When monoclinic Mn-Fe-Co compound MnFe₃Co₂ (space group Pm, monoclinic) is calculated with DFT-PBEsol, the conventional cell volume (6 atoms) is 65.72 Å³. We ran DFT-PBE on trigonal Al₂AsSb (space group P3m1, trigonal) and found that its conventional cell volume is 107.0 Å³ and its number of formula units Z is 1. We ran r2SCANh on trigonal cesium lanthanum lead fluoride (CsLaPbF₆) (space group P3, trigonal) and found that its conventional cell volume (9 atoms) is 153.8 Å³. We ran PET-OMAD-S (machine-learned potential) on tetragonal cadmium zinc oxide (CdZnO₂) (space group P-4m2, tetragonal) and found that its conventional cell volume is 55.20 Å³ and its number of atoms in the cell is 4. When orthorhombic titanium tantalum carbide (TiTa₂C₃) (space group Immm, orthorhombic) is calculated with DFT-HSE06, the conventional cell volume is 128.2 Å³ and the number of atoms in the cell is 12. When Cu5SnSi (space group P4/mmm) is calculated with PET-OMat-S (machine-learned potential), the conventional cell volume (7 atoms) is 100.0 Å³ and the volume per atom is 14.29 Å³. We ran DFT-PBEsol on tetragonal Pt-Cu-In-Ga compound Pt₄Cu₂InGa (space group I4/mmm, tetragonal) and found that its conventional cell volume (16 atoms) is 232.4 Å³. When Zr3Sn (space group Fm-3m) is calculated with DFT-PBE, the conventional cell volume (16 atoms) is 356.2 Å³. We ran DFT-PBEsol on cubic copper (Cu) (space group Fm-3m, cubic) and found that its conventional cell volume is 45.76 Å³ and its number of atoms in the cell is 4. We ran DFT-r2SCAN on Ba3Sr3InGa2 (space group P-62m) and found that its conventional cell volume is 365.5 Å³ and its number of formula units Z is 1. We ran PET-OMat-S (machine-learned potential) on rhombohedral scandium indium gallium nitride (ScIn₃GaN₅) (space group R3m, rhombohedral) and found that its conventional cell volume (hexagonal axes) is 448.2 Å³, its number of formula units Z is 3 and its volume per atom is 14.94 Å³. When orthorhombic Hf-Pb compound HfPb (space group Cmcm, orthorhombic) is calculated with HISS, the conventional cell volume is 192.2 Å³ and the number of formula units Z is 4.